{"compound": "tetragonal magnesium germanium phosphide", "space_group": "I4̄2d, #122", "method": "PBEsol+D3(BJ)", "unit cell volume (Z = 4) [Å³]": 343.4}
{"compound": "Cs3K3Sb2", "space_group": "R-3m", "method": "SG4", "unit cell volume (hexagonal axes) [Å³]": 1352, "number of formula units Z": 3}
{"compound": "Fe4Co", "space_group": "Fmmm", "method": "PET-OMat-S (machine-learned potential)", "unit cell volume (Z = 4) [Å³]": 229.0}
{"compound": "cubic MgHfIrCu", "space_group": "F4̄3m, #216", "method": "r²SCAN", "unit cell volume (16 atoms) [Å³]": 255.7}
{"compound": "cubic CaLaIr₂", "space_group": "Fm3̄m, #225", "method": "WC", "unit cell volume (Z = 4) [Å³]": 332.1}
{"compound": "full-Heusler Ru₂TiGe", "method": "r2SCAN+rVV10", "unit cell volume [Å³]": 218.7, "number of atoms in the cell": 16, "volume per atom [Å³]": 13.67}
{"compound": "tetragonal PtAl₄Ga", "space_group": "P4/mmm, #123", "method": "r²SCAN", "unit cell volume [Å³]": 105.9, "number of atoms in the cell": 6}
{"compound": "monoclinic LiLaAu₂Zn₂", "space_group": "C2/m, #12", "method": "SevenNet-l3i5 (machine-learned potential)", "unit cell volume (Z = 2) [Å³]": 244.4}
{"compound": "orthorhombic LaAsTe", "space_group": "Pnma, #62", "method": "r2SCAN+rVV10", "unit cell volume (Z = 4) [Å³]": 342.6}
{"compound": "cubic perovskite cesium manganese trichloride", "method": "LDA", "unit cell volume (Z = 1) [Å³]": 118.1}
{"compound": "Sr4Fe4O11", "space_group": "I4/mmm", "method": "r²SCAN", "unit cell volume (38 atoms) [Å³]": 459.0}
{"compound": "tetragonal K₂SnO₂F₂", "space_group": "I4/mmm, #139", "method": "r2SCAN+rVV10", "unit cell volume (Z = 2) [Å³]": 215.0}
{"compound": "tetragonal cadmium(II) chloride", "space_group": "P4₂/mnm, #136", "method": "PBEsol", "unit cell volume [Å³]": 149.5, "number of formula units Z": 2}
{"compound": "tetragonal zinc indium selenide", "space_group": "I4̄, #82", "method": "r²SCAN", "unit cell volume (Z = 2) [Å³]": 384.5, "volume per atom [Å³]": 27.46}
{"compound": "monoclinic CdFe₂S₄", "space_group": "Pc, #7", "method": "r²SCAN", "unit cell volume (14 atoms) [Å³]": 316.1}
{"compound": "tetragonal GaAlN₂", "space_group": "P4/mmm, #123", "method": "PBE+D3", "unit cell volume [Å³]": 35.82, "number of formula units Z": 1}